DFT results

crystal & space group & case & theory & remark & result \\
\hline
PrMnB4 & Pbam & - & r²SCAN & - & maximum sphere-projected spin moment ms without 4f moments 2.62 μ_B; energy difference E_non-AM − EAM between the most stable non-altermagnetic and altermagnetic orders -9.1 meV per magnetic atom \\
Na2Sn(C2O4)2 & C2/c & negative charge carriers (e⁻) & HSE06 + SOC & - & 300 K Seebeck coefficient when doped to 1e+18 carriers per cubic centimeter -684 μV/K; 300 K Seebeck coefficient when doped to 1e+19 carriers per cubic centimeter -485 μV/K; 300 K Seebeck coefficient when doped to 1e+20 carriers per cubic centimeter -287 μV/K; 300 K Seebeck coefficient when doped to 1e+21 carriers per cubic centimeter -97 μV/K \\
amorphous Si85Ge15 oxide & - & - & r2SCAN+rVV10 & a learned potential made the glass & density (d) 2.479 g/cc; Young's modulus 63.405 GPa; average cation coordination number 4.025; average nearest-neighbor bond length 1.640 angstrom; energy of formation ΔEf -2.774 eV atom⁻¹ \\
BaCaSn2O6 & Pmn21 & - & r²SCAN & - & energy above hull (E_hull) 46 meV atom⁻¹; cohesive energy Ec 5.20 eV atom⁻¹; theoretical density 6.35 g/cc; formation energy E_f calculated with spin–orbit coupling (SOC) -2.431 eV atom⁻¹ \\
perovskite LuGaO3 & Pnma & temp. 600 K & r²SCAN & - & phonon frequency below which 50% of the heat is carried for a grain size of 100 nm 75 cm^-1; phonon frequency below which 90% of the heat is carried for a grain size of 100 nm 372 cm^-1 \\
Te4O9 & R-3 & - & r²SCAN & - & K0 41 GPa \\
Cu2Au5Si & Cmcm & - & r²SCAN & - & Cu-3d N(EF) per eV per Cu atom 0.10; Au-5d N(EF) per eV per Au atom 0.079; Si-3p N(EF) per eV per Si atom 0.47 \\
Si2ON2 & Cmc21 & - & r²SCAN & - & NN Si–O separation 1.62 angstrom; NN Si–N separation 1.72 angstrom \\
LaGaAl & P-6m2 & - & r²SCAN & - & ΔEf -0.7 eV atom⁻¹ \\
Be2Ge2As3P & C2 & - & r²SCAN & - & elastic tensor component C46 -0.1 GPa \\
HfSiO4 & I41/amd & Al on Si's site next to P on Si's site & HSE06 & Al_Si–P_Si(-2) has rearranged away from the named sites & magnetic moment (q = -2) 0 μ_B \\
CuGaSnTe4 & I-4 & temperature: 300 & Boltzmann equation in r2SCAN & - & directionally averaged lattice thermal conductivity κL at room temperature from the r2SCAN phonon BTE 3.93 W/(m·K); smallest eigenvalue of the κL tensor at room temperature (r2SCAN-BTE) 3.86 W/(m·K); max-to-min anisotropy ratio of the phonon thermal conductivity at room temperature from r²SCAN BTE calculations 1.05; mean fractional phonon linewidth at room temperature from r²SCAN Boltzmann transport calculations 1.67 %; fraction of the phonon thermal conductivity carried by interband tunneling at room temperature (r2SCAN BTE) 1.01 % \\
CaZn3Al4 & P4/mmm & - & r²SCAN & - & imaginary part of the interband dielectric function at 3 eV 25; imaginary part of the interband dielectric function at 5 eV 3.4 \\
Pb7O4(BO3)Br3 & C2/c & - & r2SCAN+rVV10, corrected for spin-orbit coupling & - & ΔEf -1.4 eV atom⁻¹ \\
Ga2SeS2 & I4_1md & - & HSE06 & - & calculated minimum direct band gap 3.51 eV; calculated Eg^SOC 3.46 eV \\
Nb2MnFeIr2Al2 & P-4m2 & +1.5% biaxial strain in the (001) plane & LDA & - & atomic volume 14 Å^3/atom \\
LuCu2Si & Cmcm & +1% biaxial strain in the (100) plane & r²SCAN & - & unit-cell edge length a 3.899 angstrom; cell parameter along the b axis 9.887 angstrom; lattice constant c 6.494 angstrom; theoretical density 8.760 g/cc; average distance from each atom to its closest neighbor 2.536 angstrom; shortest Lu–neighbor distance in the first coordination shell 2.830 angstrom \\
V6CS2 & C2/m & - & r²SCAN & - & ΔEf -0.7 eV atom⁻¹ \\
WIrCu & I4mm & - & PET-OMat-S (machine-learned potential) & without LO-TO splitting & top zone-centre optical mode 223 cm^-1 \\
SrLaMgAsO6 & P2_1/m & without spin polarization & r²SCAN & - & atomic volume 12 Å^3/atom \\
C14H12CoF2O6 & P21/c & - & r2SCAN+rVV10 & - & in-plane electron effective mass 9.3 m₀; me* (DOS) 4.9 m₀; electron effective density of states (Nc) at room temperature 2.8e+20 per cm³; splitting between the lowest CB and the next like-spin CB 0.00 eV; spin splitting between the conduction band edges 0.71 eV; hole mass 13 m₀ \\
Mn2Co4PdPtNi8 & I-42m & - & PET-OMat-S (machine-learned potential) & - & K0 155 GPa \\
Ca2LaRh(110) surface & Cmcm & 3.7 Å thick layer & PBEsol & - & N(E) within ~0.2 eV of EF 0.961 states/eV per atom \\
Nb3V3Ir2 & Pmm2 & - & r²SCAN & - & CIELAB lightness L* 85; a* -1; color parameter b* 3; chroma C* 3 \\